DFT results

[PBEsol+D3] trigonal ordered GaSe₀.₇₅S₀.₂₅ (P3m1, no. 156): cell volume V = 184.9 Å³, number of atoms in the cell = 8
[LDA] tetragonal Zn₄Pt₆MoNb (I4/mmm, no. 139): cell volume V (Z = 2) = 341.6 Å³
[r2SCAN] tetragonal SnZnRb₂S₄ (I-4, no. 82): cell volume V (16 atoms) = 455.7 Å³, volume per atom = 28.48 Å³
[PET-OMat-S (machine-learned potential)] tetragonal AuCu₂Y₃ (P4/mmm, no. 123): cell volume V (6 atoms) = 130.5 Å³